r²SCAN predicts that monoclinic Rb2HPO4·2H2O (space group P2_1/c) has a strongest infrared line of 2590 cm-1, a strongest infrared line's intensity of 2787 km/mol, a total infrared intensity of 14649 km/mol and a highest polar longitudinal frequency of 3409 cm-1.
r²SCAN predicts that hexagonal Hf3NiAl3Ge2 (space group P-62m) (remark: metallic, and in good metals electrons carry most of the heat) has a bulk over shear modulus of 1.95, a longitudinal sound speed of 5.03 km/s, a transverse sound speed of 2.78 km/s, a mean sound speed of 3.09 km/s, a Debye temperature of 362 K and a minimum lattice thermal conductivity of 0.91 W/(m K).
r²SCAN predicts that hexagonal VCrAlC (space group P-6m2) has an energy of formation of -0.36 eV per atom.
r2SCAN with HSE06 band edges gives N on P's site in marcasite-type RuP2 (space group Pnnm) (in the growth that favours it most) (remark: further charges may be stable) a formation energy with Fermi level at valence band top (charge 0) of 2.66 eV, a formation energy with Fermi level at valence band top (charge -1) of 4.24 eV and a formation energy with Fermi level at valence band top (charge -2) of 5.59 eV.
r2SCAN with HSE06 band edges predicts that Dy vacancy in monoclinic Dy2O3 (space group C2/m) (site 4i at 0.19 0 0.14) has an emission width at 300 K (electron capture at charge -2) of 0.70 eV.
PBEsol predicts that Pb2Mg2SSe3 (space group P4mm) (at 3 GPa) has a volume of 23.0 Å³ per atom.
r²SCAN predicts that Ca3CuGa3Sn2 (space group P-62m) has a shear modulus of 34.6 GPa, a Young's modulus of 85.5 GPa, a Poisson ratio of 0.23, a density of 5.14 g/cm³, a hydrostatic bulk modulus of 53.6 GPa and a universal anisotropy index of 0.43.
r2SCAN+rVV10 with HSE06 band edges predicts that monoclinic Cu2InGaTe2Se2 (space group C2) has a p type limit above valence band of -0.29 eV and a n type limit below conduction band of 0.35 eV.
r²SCAN gives orthorhombic VMo2N3 (space group Pmn2_1) a volume of 9.5 Å³ per atom.
r²SCAN gives rhombohedral Li4CeSm3S8 (space group R-3m) an energy of formation of -2.07 eV per atom.
r²SCAN gives orthorhombic Y6Co2Cu (space group Immm) an electrons per atom (filled shells, Y 4d) of 2.1, a band centre from the Fermi level (filled shells, Y 4d) of -1.40 eV, an electrons per atom (filled shells, Co 3d) of 7.9, a band centre from the Fermi level (filled shells, Co 3d) of -1.74 eV, an electrons per atom (filled shells, Cu 3d) of 9.7 and a band centre from the Fermi level (filled shells, Cu 3d) of -2.90 eV.
r2SCAN+rVV10 gives monoclinic Sb4As3Se (space group Pm) a field gradient Vzz (Se) of 7.89 ×10²¹ V/m² and a field gradient's asymmetry (Se) of 0.89.
HSE06 predicts that 6H-zinc monoselenide has a computed band gap of 2.43 eV. Experiment gives ZnSe (F-43m) a band gap of 2.69 eV.
vdW-DF-cx gives trigonal W2CoNi2Si4 (space group P3m1) a volume of 13.9 Å³ per atom.
HSE06 gives monoclinic Li6Bi2O7 (space group P2_1/c) a computed band gap with spin-orbit coupling of 0.00 eV.
HSE06 predicts that Cl on S's site in CdS (space group P63mc) (site 2b at 1/3 2/3 0.44) has a transition level above valence band (+1/0) of 2.16 eV and a transition level below conduction band (+1/0) of 0.03 eV.